Computed values

According to HSE06 hybrid DFT, BaAg2As2 (space group I4/mmm, tetragonal) has a lowest optical-branch frequency at the BZ center (negative for an imaginary mode) of -36.75 cm^-1.

At the r2SCAN meta-GGA level, YCuAs2 (space group P4/nmm, tetragonal) shows a ρ_calc of 6.70 g cm⁻³.

At the r2SCAN+rVV10 level, an Au(111)/AlGaN2(010) [wurtzite (10-10)] stack (remark: this method failed a lab check: work of separation) shows an ideal work of separation of 1.68 J/m^2.

At the rVV10 level, MgTl2Se4 (space group R-3m, rhombohedral) (remark: without LO-TO splitting) shows a highest phonon wavenumber at q = 0 (without LO–TO splitting) of 222 cm^-1.